DFT results

Within r2SCAN+U, LiCrSnO₄ in #74 is found to have a unit-cell volume of 314.4 Å³ and a number of formula units Z of 4.